Zr4TaN7 (C2) was studied in r²SCAN, on the structure from HSEsol, of the electrons alone, at long wavelengths, where its n_r2SCAN equals 3.355 and its optical birefringence from the r2SCAN functional equals 0.430.